Simulation summary

| Compound | Symmetry | Case | Method | Remark | Result |
|---|---|---|---|---|---|
| LuAuSi | P-6m2 | (0001) surface, ending in half a plane of Lu over Au | r2SCAN | - | surface energy 1.54 J/m² |
| monoclinic HfTi5N4 | C2/m | - | r2SCAN | - | atomic volume 11.8 A^3/atom |
| triclinic AgRe2O8 | P-1 | - | HSE06 | - | computed min. direct gap 2.27 eV; computed SOC-corrected band gap 2.08 eV |
| trigonal NaTlNiF6 | P-31c | 300 K | r2SCAN+U | - | median heat-carrier MFP 10 nm; thermal-conductivity-weighted median phonon group velocity 1.6 km s⁻¹; median τ of heat-carrying phonons 6.1 ps |
| Y2NiGe6 | Amm2 | - | r2SCAN | - | shortest Ni–Ge bond length 2.29 Å; first-neighbor distance r(Ge–Ge) 2.47 Å; shortest Y–Ge bond length 2.99 Å |
| HoGaO3 | Pnma | - | r2SCAN | - | m*_DOS (electrons) 0.44 mₑ; electron effective density of states (Nc) at 300 K 7.3e+18 cm⁻³; gap to the next-higher conduction band 1.93 eV |
| monoclinic La7RuPt4 | Cm | - | HSEsol | - | DOS within ~0.4 eV of EF 0.596 states/eV per atom |
| rhombohedral La4Ti3O12 | R-3 | - | r2SCAN | - | E(VB) − E(VB−1) 0.08 eV |
| LiMg2Pd | Fm-3m | (311) surface | r2SCAN | - | WF 3.14 eV |
| rhombohedral Cs4Rb3NaH8 | R-3m | - | r2SCAN+rVV10 shifted to the HSE06 gap | - | zero-frequency electronic refractive index 1.69; high-frequency dielectric constant 2.85; index of refraction at 589 nm 1.75; long-wavelength birefringence 0.003; Δn at 589 nm 0.003; V-number 14 |
| hexagonal lanthanum oxide | - | Pd_La | HSE06 | further charges may be stable | (+3/+2) thermodynamic transition level above the valence band edge 0.63 eV; (+3/+2) thermodynamic transition level below the conduction band edge 4.65 eV; (+2/+1) thermodynamic transition level above the valence band edge 1.21 eV; (+2/+1) thermodynamic transition level below the conduction band edge 4.07 eV; (+1/-1) thermodynamic transition level above the valence band edge 1.24 eV; (+1/-1) thermodynamic transition level below the conduction band edge 4.03 eV |
| Pna2_1 LiB3O5(100)/P6_3/mmc InSe(0001) interface | - | - | r2SCAN+rVV10 | - | work per unit area to separate the interface into two free surfaces 0.172 J/m²; shortest film–substrate distance 2.75 Å; interface dipole potential step ΔV -0.108 eV |
| Sr3Mn2TaO9 | P-3m1 | - | r2SCAN with spin–orbit coupling | - | MAE per unit volume 1.10 MJ/m³; MCA energy 0.62 meV per magnetic atom |
| orthorhombic Rh5Ga6 | Immm | - | r2SCAN | - | a-axis resistivity at 300 K 12 μΩ·cm; b-axis resistivity at 300 K 30 μΩ·cm; resistivity ρc at T = 300 K 23 μΩ·cm |
| tetragonal YHf2Rh3 | P4/mmm | - | HISS | - | computed VBM–CBM gap 0.00 eV |
| BaMgAu2Al | I-4m2 | - | r2SCAN | - | perceptual lightness L* 85; CIE 1976 a* coordinate 2; b* coordinate in CIELAB colour space 5; C* 5 |
| F-43m BP(110)/Pnma SrTa2O6(100) | - | - | r2SCAN+rVV10 with HSE06 band edges | - | valence band offset ΔEv (positive if lower in the substrate) 3.77 eV; conduction band offset ΔEc (positive if lower in the substrate) 0.92 eV |
| orthorhombic Ga3AlP3As | Pmm2 | - | GFN1-xTB (tight binding) | - | atomic volume 22.4 A^3/atom |
| tetragonal SrSnGeBr6 | P4_2nm | - | r2SCAN+rVV10 | - | electric field gradient Vzz at Ge -1.00 ×10²¹ V/m²; Ge-site field-gradient asymmetry parameter 0.25; abs(CQ) for Ge 4.76 MHz; highest-frequency Ge NQR line 0.789 MHz |
| MgIr2O6 | P42/mnm | - | r2SCAN | - | magnetization M 0.00 μB per atom |
| monoclinic Ca3Si4P6 | P2_1/m | - | r2SCAN | - | electron effective mass at 4° from the a axis 0.33 mₑ; electron effective mass along b 0.56 mₑ; electron effective mass me* at 4° from the (001) normal 1.7 mₑ |
| tetragonal K17Mg9CdOF35 | I4mm | - | r2SCAN+rVV10 | - | density ρ 3.08 g/cm³; E_coh 4.42 eV atom⁻¹ |
| monoclinic YBiO4 | P2_1/c | - | r2SCAN | - | compression modulus 126 GPa |
| rhombohedral titanium(IV) sulfate (Ti(SO4)2) | R3 | - | r2SCAN | - | elastic constant C15 -0.8 GPa |
| rhombohedral manganese(IV) sulfate (Mn(SO4)2) | R3 | - | r2SCAN+U shifted to the HSE06 gap | - | zero-frequency electronic refractive index 2.24; high-frequency dielectric constant 5.00; index of refraction at 589 nm 2.62; long-wavelength birefringence 0.005; Δn at 589 nm 0.039; photon energy hν at the 1 per micron onset of direct absorption 1.86 eV |
| cubic Cs2RbYBr6 | Fm-3m | - | r2SCAN | - | clamped-ion permittivity ε∞ computed with the r2SCAN functional 2.64 |
| BaMgZn2F8 | P-1 | holes | r2SCAN with spin–orbit coupling | - | thermoelectric power (TEP) at 600 K with doping of 1e+18 per cubic centimetre 826 μV/K; thermoelectric power (TEP) at 600 K with doping of 1e+19 per cubic centimetre 628 μV/K; thermoelectric power (TEP) at 600 K with doping of 1e+20 per cubic centimetre 430 μV/K; thermoelectric power (TEP) at 600 K with doping of 1e+21 per cubic centimetre 235 μV/K |
| tetragonal BaAg2Ge2 | I4/mmm | [100] axis strained by +2.4%, remaining dimensions unchanged | PBEsol | - | DOS within ~0.2 eV of EF 0.366 states/eV per atom; strain energy per atom 4.344 meV atom⁻¹; σ (uniaxial, tension positive) 2.699 GPa |
| monoclinic LaZnFeSnO6 | Pc | - | r2SCAN+U and HSE06 | signs depend on the cell's orientation | d11 -4.1 pC/N; d12 19.6 pC/N; d13 -7.5 pC/N; d15 -0.7 pC/N; d24 1.4 pC/N; d26 10.8 pC/N |
| monoclinic SrBOF3 | P2_1/c | 600 K | r2SCAN | - | lattice thermal conductivity 1.5 W m-1 K-1; kL (no isotope scattering) 1.5 W m-1 K-1; polycrystalline lattice thermal conductivity (100 nm grain size) 1.4 W m-1 K-1; phononic thermal diffusivity 0.46 mm²/s; constant-volume volumetric heat capacity ρc_v 3.17 MJ/(m³ K); anharmonic linewidth/frequency (heat-capacity-weighted, %) 7.5 |
| monoclinic Zr2Nb4In3C3 | C2/c | - | r2SCAN | - | electric field gradient Vzz at Zr 3.64 ×10²¹ V/m²; Zr-site field-gradient asymmetry parameter 0.40; abs(CQ) for Zr 15.5 MHz; highest-frequency Zr NQR line 4.51 MHz |
| mullite-type GdMn2O5 | - | 600 K | r2SCAN+U | - | lattice thermal conductivity 5.4 W m-1 K-1; kL (no isotope scattering) 5.5 W m-1 K-1; polycrystalline lattice thermal conductivity (100 nm grain size) 3.8 W m-1 K-1; phononic thermal diffusivity 1.6 mm²/s; constant-volume volumetric heat capacity ρc_v 3.41 MJ/(m³ K); anharmonic linewidth/frequency (heat-capacity-weighted, %) 2.3 |